r²SCAN+rVV10 predicts that La4Se3S (space group Cmmm) has a ΔE$_{hull}$ of 3 meV per atom, a cohesive energy per atom of 5.83 eV atom⁻¹, a N(E$_{F}$) of 0.54 per eV per atom, a bare electronic specific heat coefficient γ of 10.24 mJ/(mol K²) and a D$_{calc}$ of 6.25 g/cm^3. DFT (r2SCAN) gives RuRhCuGe (space group No. 216) a ΔE$_{hull}$ of 91 meV per atom, a cohesive energy per atom of 5.07 eV atom⁻¹, a N(E$_{F}$) of 0.98 per eV per atom, a bare electronic specific heat coefficient γ of 9.20 mJ/(mol K²) and a D$_{calc}$ of 10.83 g/cm^3. DFT (r2SCAN) predicts that La$_{8}$MgAl$_{2}$ (space group No. 71) has a ΔE$_{hull}$ of 66 meV per atom, a cohesive energy per atom of 3.81 eV atom⁻¹, a N(E$_{F}$) of 1.27 per eV per atom, a bare electronic specific heat coefficient γ of 32.9 mJ/(mol K²) and a D$_{calc}$ of 5.57 g/cm^3. DFT (r2SCAN) predicts that Y3Pd4Al2 (space group C2/m) has a ΔE$_{hull}$ of 42 meV per atom, a cohesive energy per atom of 4.89 eV atom⁻¹, a N(E$_{F}$) of 0.54 per eV per atom, a bare electronic specific heat coefficient γ of 11.34 mJ/(mol K²) and a D$_{calc}$ of 6.77 g/cm^3. DFT (r2SCAN) gives Ca$_{4}$Pd$_{2}$Ag$_{3}$ (space group No. 164) a ΔE$_{hull}$ of 56 meV per atom, a cohesive energy per atom of 3.21 eV atom⁻¹, a N(E$_{F}$) of 0.40 per eV per atom, a bare electronic specific heat coefficient γ of 8.46 mJ/(mol K²) and a D$_{calc}$ of 5.63 g/cm^3. DFT (r2SCAN) predicts that Sr$_{3}$Pd$_{2}$Ag$_{3}$ (space group No. 63) has a ΔE$_{hull}$ of 48 meV per atom, a cohesive energy per atom of 3.18 eV atom⁻¹, a N(E$_{F}$) of 0.35 per eV per atom, a bare electronic specific heat coefficient γ of 6.56 mJ/(mol K²) and a D$_{calc}$ of 6.43 g/cm^3. DFT (r2SCAN) predicts that V$_{3}$Mn$_{4}$Si (space group No. 166) has a ΔE$_{hull}$ of 0.0 meV per atom, a cohesive energy per atom of 4.28 eV atom⁻¹, a N(E$_{F}$) of 0.23 per eV per atom, a bare electronic specific heat coefficient γ of 4.40 mJ/(mol K²) and a D$_{calc}$ of 6.33 g/cm^3. DFT (r2SCAN) gives HfNi$_{15}$Sn$_{4}$ (space group No. 123) a ΔE$_{hull}$ of 6 meV per atom, a cohesive energy per atom of 4.66 eV atom⁻¹, a N(E$_{F}$) of 0.44 per eV per atom, a bare electronic specific heat coefficient γ of 21.0 mJ/(mol K²), a D$_{calc}$ of 10.15 g/cm^3 and a spin-orbit-corrected formation energy per atom of -0.202 eV atom⁻¹. DFT (r2SCAN) gives PdAg7 (space group Fm-3m) a ΔE$_{hull}$ of 0.0 meV per atom, a cohesive energy per atom of 3.06 eV atom⁻¹, a N(E$_{F}$) of 0.22 per eV per atom, a bare electronic specific heat coefficient γ of 4.16 mJ/(mol K²) and a D$_{calc}$ of 10.57 g/cm^3. DFT (r2SCAN) predicts that La$_{3}$Pt$_{2}$Si$_{2}$N$_{3}$ (space group No. 139) has a ΔE$_{hull}$ of 42 meV per atom, a cohesive energy per atom of 6.08 eV atom⁻¹, a N(E$_{F}$) of 0.37 per eV per atom, a bare electronic specific heat coefficient γ of 8.7 mJ/(mol K²), a D$_{calc}$ of 8.74 g/cm^3 and a spin-orbit-corrected formation energy per atom of -1.388 eV atom⁻¹. DFT (r2SCAN) gives Ca$_{2}$Cu$_{4}$Al$_{5}$ (space group No. 69) a ΔE$_{hull}$ of 84 meV per atom, a cohesive energy per atom of 3.69 eV atom⁻¹, a N(E$_{F}$) of 0.28 per eV per atom, a bare electronic specific heat coefficient γ of 7.4 mJ/(mol K²) and a D$_{calc}$ of 3.99 g/cm^3. DFT (r2SCAN) gives Sr$_{3}$Mg$_{2}$Al$_{9}$ (space group No. 71) a ΔE$_{hull}$ of 36 meV per atom, a cohesive energy per atom of 3.14 eV atom⁻¹, a N(E$_{F}$) of 0.37 per eV per atom, a bare electronic specific heat coefficient γ of 12.0 mJ/(mol K²) and a D$_{calc}$ of 2.88 g/cm^3. DFT (r2SCAN) gives FrTl$_{2}$In (space group No. 11) a ΔE$_{hull}$ of 28 meV per atom, a N(E$_{F}$) of 0.49 per eV per atom, a bare electronic specific heat coefficient γ of 4.64 mJ/(mol K²), a D$_{calc}$ of 8.04 g/cm^3 and a spin-orbit-corrected formation energy per atom of -0.152 eV atom⁻¹. DFT (r2SCAN) predicts that PdPt$_{3}$As (space group No. 63) has a ΔE$_{hull}$ of 41 meV per atom, a cohesive energy per atom of 4.98 eV atom⁻¹, a N(E$_{F}$) of 0.47 per eV per atom, a bare electronic specific heat coefficient γ of 5.50 mJ/(mol K²), a D$_{calc}$ of 15.75 g/cm^3 and a spin-orbit-corrected formation energy per atom of -0.155 eV atom⁻¹. DFT (r2SCAN) predicts that K$_{4}$Pa$_{3}$SnO$_{12}$ (space group No. 229) has a ΔE$_{hull}$ of 66 meV per atom, a cohesive energy per atom of 5.88 eV atom⁻¹, a N(E$_{F}$) of 0.71 per eV per atom, a bare electronic specific heat coefficient γ of 33.4 mJ/(mol K²), a D$_{calc}$ of 6.10 g/cm^3 and a spin-orbit-corrected formation energy per atom of -2.913 eV atom⁻¹. DFT (r2SCAN) predicts that Y$_{2}$NiPd (space group No. 11) has a ΔE$_{hull}$ of 21 meV per atom, a cohesive energy per atom of 4.88 eV atom⁻¹, a N(E$_{F}$) of 0.71 per eV per atom, a bare electronic specific heat coefficient γ of 6.68 mJ/(mol K²) and a D$_{calc}$ of 6.71 g/cm^3. DFT (r2SCAN) predicts that YRhGe$_{2}$ (space group No. 71) has a ΔE$_{hull}$ of 0.0 meV per atom, a cohesive energy per atom of 5.23 eV atom⁻¹, a N(E$_{F}$) of 0.25 per eV per atom, a bare electronic specific heat coefficient γ of 2.36 mJ/(mol K²) and a D$_{calc}$ of 7.44 g/cm^3. DFT (r2SCAN) predicts that SrCaSn$_{2}$ (space group No. 123) has a ΔE$_{hull}$ of 112 meV per atom, a cohesive energy per atom of 3.26 eV atom⁻¹, a N(E$_{F}$) of 0.28 per eV per atom, a bare electronic specific heat coefficient γ of 2.64 mJ/(mol K²), a D$_{calc}$ of 5.07 g/cm^3 and a spin-orbit-corrected formation energy per atom of -0.662 eV atom⁻¹. DFT (r2SCAN) predicts that ZrNiC (space group No. 189) has a ΔE$_{hull}$ of 327 meV per atom, a cohesive energy per atom of 6.33 eV atom⁻¹, a N(E$_{F}$) of 0.19 per eV per atom, a bare electronic specific heat coefficient γ of 1.38 mJ/(mol K²) and a D$_{calc}$ of 7.84 g/cm^3. DFT (r2SCAN) predicts that NbPtAl (space group P63/mmc) has a ΔE$_{hull}$ of 58 meV per atom, a cohesive energy per atom of 5.99 eV atom⁻¹, a N(E$_{F}$) of 0.61 per eV per atom, a bare electronic specific heat coefficient γ of 4.32 mJ/(mol K²), a D$_{calc}$ of 11.04 g/cm^3 and a spin-orbit-corrected formation energy per atom of -0.749 eV atom⁻¹. r²SCAN+rVV10 gives PdSbSe4 (space group C2/m) a ΔE$_{hull}$ of 48 meV per atom, a cohesive energy per atom of 3.24 eV atom⁻¹, a N(E$_{F}$) of 0.64 per eV per atom, a bare electronic specific heat coefficient γ of 9.00 mJ/(mol K²), a D$_{calc}$ of 6.37 g/cm^3 and a spin-orbit-corrected formation energy per atom of -0.231 eV atom⁻¹. DFT (r2SCAN) gives Ca$_{2}$NiPd$_{4}$As$_{3}$ (space group No. 115) a ΔE$_{hull}$ of 107 meV per atom, a cohesive energy per atom of 4.06 eV atom⁻¹, a N(E$_{F}$) of 0.58 per eV per atom, a bare electronic specific heat coefficient γ of 13.7 mJ/(mol K²) and a D$_{calc}$ of 7.14 g/cm^3. DFT (r2SCAN) predicts that Y$_{2}$RhZn (space group No. 123) has a ΔE$_{hull}$ of 20 meV per atom, a cohesive energy per atom of 4.42 eV atom⁻¹, a N(E$_{F}$) of 0.60 per eV per atom, a bare electronic specific heat coefficient γ of 5.68 mJ/(mol K²) and a D$_{calc}$ of 6.75 g/cm^3. r²SCAN+rVV10 predicts that Na2Mn2USe6 (space group C2/m) has a ΔE$_{hull}$ of 19 meV per atom, a cohesive energy per atom of 4.03 eV atom⁻¹, a N(E$_{F}$) of 0.18 per eV per atom, a bare electronic specific heat coefficient γ of 4.6 mJ/(mol K²), a D$_{calc}$ of 5.39 g/cm^3 and a spin-orbit-corrected formation energy per atom of -1.181 eV atom⁻¹. DFT (r2SCAN) gives Ag$_{3}$Zn$_{2}$In (space group No. 59) a ΔE$_{hull}$ of 44 meV per atom, a cohesive energy per atom of 2.34 eV atom⁻¹, a N(E$_{F}$) of 0.23 per eV per atom, a bare electronic specific heat coefficient γ of 3.30 mJ/(mol K²) and a D$_{calc}$ of 9.18 g/cm^3. DFT (r2SCAN) gives Ru$_{2}$AlSb (space group No. 225) a ΔE$_{hull}$ of 100 meV per atom, a cohesive energy per atom of 5.05 eV atom⁻¹, a N(E$_{F}$) of 0.09 per eV per atom, a bare electronic specific heat coefficient γ of 0.88 mJ/(mol K²), a D$_{calc}$ of 9.80 g/cm^3 and a spin-orbit-corrected formation energy per atom of -0.357 eV atom⁻¹. r²SCAN+rVV10 gives CsFeNpS3 (space group Cmcm) a ΔE$_{hull}$ of 11 meV per atom, a cohesive energy per atom of 4.81 eV atom⁻¹, a N(E$_{F}$) of 0.37 per eV per atom, a bare electronic specific heat coefficient γ of 5.16 mJ/(mol K²), a D$_{calc}$ of 5.38 g/cm^3 and a spin-orbit-corrected formation energy per atom of -1.498 eV atom⁻¹. DFT (r2SCAN) gives Zr$_{5}$Co$_{2}$Ge (space group No. 140) a ΔE$_{hull}$ of 123 meV per atom, a cohesive energy per atom of 5.56 eV atom⁻¹, a N(E$_{F}$) of 0.98 per eV per atom, a bare electronic specific heat coefficient γ of 18.56 mJ/(mol K²) and a D$_{calc}$ of 7.19 g/cm^3. r²SCAN+rVV10 predicts that Y$_{8}$InS$_{4}$ (space group No. 87) has a ΔE$_{hull}$ of 80 meV per atom, a cohesive energy per atom of 5.30 eV atom⁻¹, a N(E$_{F}$) of 0.46 per eV per atom, a bare electronic specific heat coefficient γ of 14.0 mJ/(mol K²) and a D$_{calc}$ of 4.83 g/cm^3. DFT (r2SCAN) gives Zr$_{2}$NiAl$_{3}$ (space group No. 194) a ΔE$_{hull}$ of 9 meV per atom, a cohesive energy per atom of 5.10 eV atom⁻¹, a N(E$_{F}$) of 0.60 per eV per atom, a bare electronic specific heat coefficient γ of 8.52 mJ/(mol K²) and a D$_{calc}$ of 5.38 g/cm^3. r²SCAN+rVV10 predicts that AgCuPdBr6 (space group P42nm) has a ΔE$_{hull}$ of 34 meV per atom, a cohesive energy per atom of 2.66 eV atom⁻¹, a N(E$_{F}$) of 0.38 per eV per atom, a bare electronic specific heat coefficient γ of 8.10 mJ/(mol K²) and a D$_{calc}$ of 5.59 g/cm^3. DFT (r2SCAN) predicts that Ni$_{2}$PtGa (space group No. 123) has a ΔE$_{hull}$ of 0.0 meV per atom, a cohesive energy per atom of 4.85 eV atom⁻¹, a N(E$_{F}$) of 0.46 per eV per atom, a bare electronic specific heat coefficient γ of 4.32 mJ/(mol K²), a D$_{calc}$ of 12.7 g/cm^3 and a spin-orbit-corrected formation energy per atom of -0.383 eV atom⁻¹.